{"formula": "orthorhombic AgSrAsO4", "sg": "Cmcm", "case": "on the lattice of CaAgAsO4", "xc": "r²SCAN", "calculated VBM–CBM gap [eV]": 1.92}
{"formula": "Ba2TiSnO6", "sg": "Fm-3m", "xc": "HISS", "calculated VBM–CBM gap [eV]": 5.58}
{"formula": "tetragonal neptunium trioxide (NpO3)", "sg": "I4/mcm", "xc": "HSE", "calculated VBM–CBM gap [eV]": 3.36}
{"formula": "orthorhombic intermetallic K3AuPb4", "sg": "Pmmn", "xc": "r²SCAN", "calculated VBM–CBM gap [eV]": 0.37}
{"formula": "Sr5Te4Se", "sg": "C2/m", "xc": "GGA-PBEsol", "calculated VBM–CBM gap [eV]": 1.55}
{"formula": "orthorhombic ordered Ba0.5Sr1.5Pb", "sg": "Pmc2_1", "xc": "HSE", "calculated VBM–CBM gap [eV]": 0.39}
{"formula": "orthorhombic ordered Ba0.75Sr0.25O", "sg": "Cmmm", "xc": "revM11", "calculated VBM–CBM gap [eV]": 8.61}
{"formula": "hexagonal Mo5N4 (molybdenum nitride)", "sg": "P6_3/mmc", "xc": "r²SCAN", "calculated VBM–CBM gap [eV]": 0.00}
{"formula": "hexagonal Pt2Si3 (platinum silicide)", "sg": "P6_3/mmc", "case": "+1% uniaxial strain along [11-20]", "xc": "LAK", "calculated VBM–CBM gap [eV]": 0.00}
{"formula": "La3Ag3In", "sg": "P-1", "xc": "vdW-DF", "calculated VBM–CBM gap [eV]": 0.00}
{"formula": "trigonal FeNaO6Br", "sg": "P312", "case": "on the lattice of NaFeO6I", "xc": "evGW0@r2SCAN", "calculated VBM–CBM gap [eV]": 1.85}
{"formula": "cubic ordered FrIn0.5Ga0.5Cl3", "sg": "Fm-3m", "xc": "HSE", "calculated VBM–CBM gap [eV]": 2.40}
{"formula": "triclinic NaPb2PuBr8 (sodium lead plutonium bromide)", "sg": "P-1", "xc": "HSE", "calculated VBM–CBM gap [eV]": 3.18}
{"formula": "cubic intermetallic MgRuNiAl", "sg": "F-43m", "case": "(110)-oriented surface, 12.6 Å film", "xc": "r²SCAN", "calculated VBM–CBM gap [eV]": 0.00}
{"formula": "monoclinic ordered Cd0.5Hg0.5S0.5Te0.5", "sg": "Cm", "case": "+1.2% shear strain between [010] and [001]", "xc": "HSE", "calculated VBM–CBM gap [eV]": 0.64}
{"formula": "zinc-blende gallium nitride", "xc": "LDA", "calculated VBM–CBM gap [eV]": 1.95, "expt.": "band gap 3.23 eV (zincblende, 298 K)"}
{"formula": "triclinic Al2GaCa3KGe3O14", "sg": "P1", "xc": "HSE", "calculated VBM–CBM gap [eV]": 5.21}
{"formula": "tetragonal LaPdSi (lanthanum palladium silicide)", "sg": "I4_1md", "case": "(100)-oriented surface, 8.5 Å film", "xc": "r2SCAN+D3(BJ)-ATM", "calculated VBM–CBM gap [eV]": 0.00}
{"formula": "tetragonal intermetallic LaY2Ga", "sg": "P4/mmm", "xc": "HSE", "calculated VBM–CBM gap [eV]": 0.00}
{"formula": "trigonal BaInVF6 (barium indium vanadium fluoride)", "sg": "P3m1", "xc": "HSE", "calculated VBM–CBM gap [eV]": 3.15}
{"formula": "monoclinic BaCuTaSe4 (barium copper tantalum selenide)", "sg": "P2_1/m", "xc": "HSE", "calculated VBM–CBM gap [eV]": 1.74}
{"formula": "AgCd2AlS4", "sg": "I-42m", "xc": "HSEsol", "calculated VBM–CBM gap [eV]": 2.35}
{"formula": "Zn2Sn2SbP3", "sg": "C2", "xc": "r2SCAN+rVV10", "calculated VBM–CBM gap [eV]": 0.68}
{"formula": "C8H7BrO3", "sg": "C2/c", "xc": "HSE", "calculated VBM–CBM gap [eV]": 3.69}